Calculated properties

r2SCAN+rVV10 predicts that Na17CaMg18RhBi17 [P4mm, tetragonal] (remark: the magnetic order is undecided) has a net magnetic moment of 1.00 μB per formula unit.

DFT (r2SCAN) gives K2Fe2Zn4O7 [P4_2/mnm, tetragonal] a magnetic moment per formula unit of 0.00 μB.

DFT (r2SCAN) predicts that VNi14Al [P4/mmm] has a magnetic moment of 6.45 μB/formula unit.

r2SCAN+rVV10 predicts that NaPb2NpTe4 [P2/m] has a total spin moment of 0.00 μB per formula unit.

DFT (r2SCAN) gives Al35WN36 [Cm] a net moment per formula unit of 0.00 μB.

DFT (r2SCAN) gives VSTe [I2_12_12_1, orthorhombic] (remark: another spin order may be lower) a magnetic moment per formula unit of 1.00 μB.

DFT (r2SCAN) predicts that Li6Ga5N7 [R3m, rhombohedral] has a magnetic moment of 0.00 μB per formula unit.

DFT (r2SCAN) gives TbNi2P [Pnma, orthorhombic] (remark: 4f moments left out) a total magnetic moment of 0.00 μB per formula unit.

DFT (r2SCAN) gives GdOsIr [Imma, orthorhombic] a total magnetic moment of 6.72 μB/formula unit.

SCAN predicts that TiVCrN3 [P3m1, trigonal] (remark: another spin order may be lower) has a net magnetic moment of 3.98 μB per formula unit.

DFT (r2SCAN) predicts that Ta2MoN2 [I4/mmm, tetragonal] has a magnetic moment of 0.00 μB per formula unit.

DFT (r2SCAN) gives La4O4(O2)3 [C2/m, monoclinic] a total moment μ_tot of 0.00 μB per formula unit.